Calculated properties

According to r²SCAN+rVV10, amorphous Ta70Si17Hf13 oxide (remark: a learned potential made the glass) has a density of 6.697 g/cm³, a Young's modulus of 81.791 GPa, a mean coordination of the cations of 5.330, a mean bond length of 1.923 Å and a formation energy of -3.071 eV/atom.
At the HSE06 level, Ca3Sc2O6 (space group I4/mmm) shows a density of 3.371 g/cm³, a mean distance to the nearest neighbour of 2.069 Å, a lattice constant a of 3.984 Å, a lattice constant c of 19.00 Å and a mean distance from the Sc site to its 5 nearest neighbours of 2.011 Å.
At the r2SCAN level, Au3 Ga2 Sr1 (space group Pnma, no. 62) (spin polarisation off) shows a density of 10.71 g/cm³, a cohesive energy of 3.52 eV/atom and a states at Fermi level of 0.386 per eV per atom.
At the a learned potential level, amorphous Si80Y15Ti5 oxynitride with 38% N shows a density of 3.108 g/cm³, a number density of 77.973 atoms/nm³ and a mean coordination of the cations of 4.389.